Simulation summary

Q: What does LDA give for VS2 (Fmm2) (remark: doubtful)?
A: The unit cell volume is 188.6 Å³, the number of formula units Z is 4 and the volume per atom is 15.72 Å³.

Q: What does r²SCAN give for AcKSeTe (R3m, no. 160)?
A: The unit cell volume (hexagonal axes) is 456.8 Å³, the number of formula units Z is 3 and the volume per atom is 38.06 Å³.

Task: estimate the r²SCAN result for In2MgSrO5 (P2_1, no. 4).
Answer: unit cell volume 456.1 Å³, number of atoms in the cell 36 and volume per atom 12.67 Å³

Q: What does r2SCAN+rVV10 give for CoKO2 (R-3m, no. 166)?
A: The volume of the unit cell (hexagonal axes) is 130.3 Å³, the number of formula units Z is 3 and the volume per atom is 10.86 Å³.

Q: What does r²SCAN give for Ru2CrNb3 (P4/mmm, no. 123)?
A: The volume of the conventional unit cell (Z = 1) is 92.34 Å³.

Q: What does GGA-PBEsol give for TiZrSrBaO6 (F-43m, no. 216)?
A: The conventional cell volume is 527.8 Å³ and the number of atoms in the cell is 40.

Q: What does GGA-PBEsol give for hexagonal Na3P?
A: The unit cell volume (8 atoms) is 184.4 Å³.

Q: What does LDA give for PbSnSi (P-3m1, no. 164)?
A: The unit cell volume is 185.2 Å³ and the number of atoms in the cell is 6.

Q: What does PET-OMat-S+D3(BJ) (machine-learned potential) give for C6H2Cl2O4 (P2_1/c, no. 14)?
A: The unit cell volume is 344.2 Å³ and the number of formula units Z is 2.

Task: estimate the PET-MAD-S 1.6 (machine-learned potential) result for Al4Bi2O9 (Pbam, no. 55).
Answer: volume of the unit cell (30 atoms) 357.7 Å³

Task: estimate the GGA-PBEsol result for ZnCu2GeSe3Te (Cm, no. 8).
Answer: cell volume 362.0 Å³, number of atoms in the cell 16 and volume per atom 22.63 Å³

Q: What does GGA-PBEsol give for PbSb2O6-type CaSb2O6 (P-31m, no. 162)?
A: The volume of the conventional unit cell (Z = 1) is 120.6 Å³.